Computed values

AgIr₄Te₈ (F-43m, cubic) / r2SCAN+rVV10 / atomic volume 27 Å3/atom
CaLa₃Pt₂Si₂ (Pm, monoclinic) / PBEsol / atomic volume 25 Å3/atom
Cs₂AgCaBr₆ (P4/mmm, tetragonal) / r2SCAN+rVV10 / atomic volume 34 Å3/atom
CoI3 (C2/m) / rVV10 / atomic volume 31 Å3/atom
Rb₂PrPuO₆ (Fm-3m, cubic) / r2SCAN / atomic volume 17 Å3/atom
Pt₈Ga₂Sn (C2/m, monoclinic) / r2SCAN / atomic volume 16 Å3/atom
InGa2Al3As6 (P3m1) / AM05 / atomic volume 24 Å3/atom
ScInAl₂N₄ (C2/m, monoclinic) / HISS / atomic volume 10 Å3/atom